Calculated properties

Task: estimate the Stillinger-Weber (force field) result for Cd3S2Se (space group Cm).
Answer: conventional cell volume (24 atoms) 618.2 Å³